Computed values

compound & symmetry & method & remark & result \\
\hline
NbVCoPt & Pmmm & r2SCAN & - & energy above hull 86 meV/atom; cohesive energy 5.72 eV/atom; states at Fermi level 0.63 per eV per atom; unenhanced Sommerfeld coefficient 5.88 mJ/(mol K²); density 11.6 g/cm³; formation energy with spin-orbit coupling -0.350 eV/atom \\
Hf$_{2}$(CN$_{2}$)N$_{2}$ & P$\bar{3}$m1 & a learned potential, harmonic, at constant volume, on a structure that the potential relaxed and DFT didn't & - & harmonic heat capacity at 298 K by a learned potential 118.3 J/(mol K) \\
VNi2Ru & I-4m2 & r2SCAN & - & energy above hull 77 meV/atom; cohesive energy 5.21 eV/atom; states at Fermi level 0.99 per eV per atom; unenhanced Sommerfeld coefficient 9.36 mJ/(mol K²); density 9.40 g/cm³ \\
molybdenum dioxide (MoO2) & Pa$\bar{3}$ & PBEsol+DMFT & - & electronic heat capacity coefficient γ 47.73 mJ/(mol K²) \\
CaYAgAl & F-43m & r2SCAN & - & energy above hull 82 meV/atom; cohesive energy 3.48 eV/atom; states at Fermi level 0.58 per eV per atom; unenhanced Sommerfeld coefficient 5.44 mJ/(mol K²); density 4.46 g/cm³ \\
CaBe2P2 & P-3m1 & PET-OMAD-S (machine-learned potential) & - & entropy at 298.15 K 92.95 J/(mol K) \\
YRuIn & P2$_{1}$/m & r2SCAN & - & energy above hull 61 meV/atom; cohesive energy 4.68 eV/atom; states at Fermi level 0.61 per eV per atom; unenhanced Sommerfeld coefficient 4.32 mJ/(mol K²); density 8.00 g/cm³ \\
a-Ta$_{2}$O$_{5}$–TiO$_{2}$–Nb$_{2}$O$_{5}$ (35.2 mol% Ta$_{2}$O$_{5}$, 59.2 mol% TiO$_{2}$, 5.6 mol% Nb$_{2}$O$_{5}$) & - & r2SCAN+rVV10 & a learned potential made the glass & vibrational entropy at 300 K 2.31 k_B per atom; zero-point energy 73.0 meV/atom \\
HoIrGe$_{2}$ & Immm & r2SCAN & - & isochoric heat capacity (50 K) 36.0 J/(mol K); isochoric heat capacity (100 K) 68.8 J/(mol K); isochoric heat capacity (200 K) 89.6 J/(mol K); isochoric heat capacity (298 K) 94.8 J/(mol K); isochoric heat capacity (600 K) 98.4 J/(mol K); isochoric heat capacity (1000 K) 99.2 J/(mol K) \\
Ba$_{2}$PdGa$_{10}$ & I4/mmm & r2SCAN & - & energy above hull 2 meV/atom; cohesive energy 3.31 eV/atom; states at Fermi level 0.30 per eV per atom; unenhanced Sommerfeld coefficient 9.2 mJ/(mol K²); density 6.56 g/cm³ \\
CaPd$_{2}$P & Cmcm & r2SCAN & - & energy above hull 106 meV/atom; cohesive energy 4.27 eV/atom; states at Fermi level 0.38 per eV per atom; unenhanced Sommerfeld coefficient 3.56 mJ/(mol K²); density 6.69 g/cm³ \\
Co3Cu2Ga8 & Cmmm & r2SCAN & - & energy above hull 62 meV/atom; cohesive energy 3.57 eV/atom; states at Fermi level 0.35 per eV per atom; unenhanced Sommerfeld coefficient 10.7 mJ/(mol K²); density 7.79 g/cm³ \\